First-principles data

r²SCANh predicts that tetragonal Ca2MgSi2O7 in P-421m has a unit cell volume of 303.4 Å³ and a number of atoms in the cell of 24.

r²SCAN gives tetragonal Pt3Ga in I4/mcm a unit cell volume of 239.5 Å³ and a number of atoms in the cell of 16.

r²SCAN+rVV10 predicts that tetragonal TaNbTe in P4/nmm has a unit cell volume (6 atoms) of 129.0 Å³ and a volume per atom of 21.50 Å³.

non-SCC DFTB (tight binding) gives beta-cristobalite SiO2 in Fd-3m a unit cell volume (24 atoms) of 389.2 Å³.